Simulation summary

Q: What does PET-OMAD-S (machine-learned potential) give for ZrNbCN (No. 156)?
A: The unit-cell volume (Z = 1) is 45.52 Å³.

Task: estimate the r2SCAN+rVV10 result for Cs2SnS3 (No. 12).
Answer: cell volume V 856.6 Å³ and number of formula units Z 4